According to LDA, trigonal ScTe2 (space group P-3m1) has a ρ of 6.09 g/cm^3, an energy above the convex hull of competing phases of 131 meV per atom and an electronic density of states at the Fermi level N(E_F) of 0.60 per eV per atom. At the r2SCAN+U level, monoclinic Cs2CdFe3F12 (space group C2/m) shows a formation energy relative to the convex hull of 8 meV per atom and a ρ of 4.28 g/cm^3. At the PET-OMat-S (machine-learned potential) level, tetragonal Fe7Ir3PdNi3 (space group P4mm) shows a Hill shear modulus of 108.2 GPa, a Hill-averaged Young's modulus of 272.6 GPa, an elastic tensor component C11 of 378.2 GPa, an elastic tensor component C12 of 54.45 GPa, an elastic tensor component C13 of 143.1 GPa and an elastic tensor component C33 of 264.1 GPa. At the r2SCAN+rVV10 level, a-Ge32Se28Sb20S20 (remark: a learned potential made the glass) shows a mass density of 4.624 g/cm^3, a Young's modulus E of 26.789 GPa, a mean coordination of 2.860, a bond length (mean) of 2.500 Å and an E_form of -0.126 eV atom⁻¹. According to r²SCAN, monoclinic CuNi3Fe5Cr3O16 (space group Cm) has a formation enthalpy of -1.75 eV atom⁻¹. According to r²SCAN, rock-salt NaBr has a cohesive energy (E_c) of 3.01 eV atom⁻¹. In the lab, it shows a cohesive energy of 581 kJ/mol (heats of formation). At the HSE06 level, the (101) face of orthorhombic Ca2Ru2O7 (space group Ima2) (terminated by a half-occupied layer of O, with O and 2 O beneath, from the bulk band edges) shows a surface electron affinity (EA) of 4.49 eV. According to HSE06, β-Sn2P2O7 (space group P-1) has a calculated bandgap of 4.44 eV.